Simulation summary

formula	symmetry	case	theory	remark	result
Sc4AlC2Sb	P-6m2	-	r²SCAN	-	absorption cross section per unit volume of a small sphere in water from 400 to 700 nm 21 μm²/μm³; absorption cross section per unit volume of a small sphere in water from 700 to 1350 nm 5.5 μm²/μm³
Ba2OI2	Ibam	conduction-band electrons	HSE06 with spin–orbit coupling	-	thermoelectric power (TEP) at 600 K with doping of 1e+18 per cubic centimetre -502 μV/K; thermoelectric power (TEP) at 600 K with doping of 1e+19 per cubic centimetre -306 μV/K; thermoelectric power (TEP) at 600 K with doping of 1e+20 per cubic centimetre -130 μV/K
TlBa2FeO5(010)	Cmc21	-	r2SCAN+U	-	VBM depth below vacuum 4.32 eV
Sr2NdCu2GaO7	Ima2	-	r²SCAN	4f levels left out	convex hull distance ΔE_hull 0.0 meV per atom; crystal density 6.04 g/cm³; net magnetisation without the 4f contribution 0.00 μB per formula unit
NaSCN·2H2O	C2/c	positive charge carriers (holes)	HSE06 with spin–orbit coupling	-	thermoelectric power (TEP) at 300 K with doping of 1e+18 per cubic centimetre 662 μV/K; thermoelectric power (TEP) at 300 K with doping of 1e+19 per cubic centimetre 463 μV/K; thermoelectric power (TEP) at 300 K with doping of 1e+20 per cubic centimetre 264 μV/K; thermoelectric power (TEP) at 300 K with doping of 1e+21 per cubic centimetre 67 μV/K
cubic LaS(100) on tetragonal CoPt(001)	-	-	r2SCAN+rVV10	-	interfacial work of separation 2.63 J/m2; minimum atom–atom distance between film and substrate 2.81 Å; Φ(film) − Φ(substrate) -3.27 eV
Y2CoSi2	C2/m	(010) surface, 8.2 Å film	PBEsol	-	E_surf 1.84 J/m2
Fe4CoAl5	P4/m	-	r²SCAN	-	magnetization M 0.00 Bohr magnetons per atom
LaScIn2	P4/mmm	-	r²SCAN	-	bulk modulus K 58 GPa
pirquitasite (AZTS)	I-4	-	r2SCAN shifted to the HSE06 gap	-	refractive index in the long-wavelength limit 2.51; electronic dielectric constant 6.29; n at 589 nm 2.79; long-wavelength refractive-index anisotropy 0.030; birefringence (λ = 589 nm) 0.124; E_onset (direct absorption, α = 1/μm) 1.74 eV
InGa2Sb3	Cc	(010) surface, ending in InGaSb over Sb, from the bulk band edges	r2SCAN+rVV10	-	surface electron affinity (EA) 4.32 eV
MgRhZn4	F-43m	-	r²SCAN	-	imaginary part of the interband dielectric function at 3 eV 18; imaginary part of the interband dielectric function at 5 eV 9.0
GdY2Pd3In3	Amm2	-	r²SCAN	-	gadolinium electric field gradient (V_zz) 2.96 ×10²¹ V/m²; asymmetry parameter η of the Gd EFG tensor 0.52; modulus of the gadolinium nuclear quadrupole coupling e²Qq/h 90.9 MHz; maximum gadolinium nuclear quadrupole resonance (NQR) frequency 47.5 MHz; yttrium electric field gradient (V_zz) 2.07 ×10²¹ V/m²; asymmetry parameter η of the Y EFG tensor 0.51
TiNb	Pmma	-	r²SCAN	-	titanium 3d occupation number per atom 2.8; Ti 3d-band center vs. E_F (occupied states) -1.19 eV; niobium 4d occupation number per atom 4.4; Nb 4d-band center vs. E_F (occupied states) -1.60 eV
CoWO3F2	Cmcm	-	r2SCAN+U	-	B/G ratio 2.28; P-wave velocity V_P 5.25 km/s; sound velocity v_T (shear mode) 2.76 km/s; Debye sound velocity v_D 3.09 km/s; θ_D 394 K; theoretical minimum κ_L 1.1 W/(m·K)
BaSrNbWO6	F-43m	-	r2SCAN+U	-	separation of the two highest valence bands in the VBM spin channel 0.46 eV